Calculated properties

Task: estimate the DFT (r2SCAN) result for Pd4Te3Se5 (space group P3m1).
Answer: unit cell volume 263.3 Å³ and number of atoms in the cell 12